Simulation summary

Mn3Fe2Co2 (R-3m) by DFT-r2SCAN => volume of the conventional unit cell (hexagonal axes) 212.7 Å³, number of formula units Z 3
Co5MnS8 (F-43m) by DFT-r2SCAN => volume of the conventional unit cell 870.2 Å³, number of atoms in the cell 56, volume per atom 15.54 Å³
LuCoIn4Sn (P4/mmm) by r2SCAN+rVV10 => volume of the conventional unit cell 151.2 Å³, number of formula units Z 1
beta-Zn2V2O7 by PET-OMat-S (machine-learned potential) => volume of the conventional unit cell 287.7 Å³, number of atoms in the cell 22
Ti4AuGaC2 (P-6m2) by DFT-r2SCAN => volume of the conventional unit cell (Z = 1) 109.7 Å³
HfSi3 (Pmma) by DFT-r2SCAN => volume of the conventional unit cell (Z = 12) 867.4 Å³, volume per atom 18.07 Å³
Ti5GeSi2 (I4/mcm) by DFT-r2SCAN => volume of the conventional unit cell 498.2 Å³, number of formula units Z 4, volume per atom 15.57 Å³
Li4MnFe3As4O16 (Pm) by DFT-PBE (remark: not the ground state) => volume of the conventional unit cell 325.1 Å³, number of formula units Z 1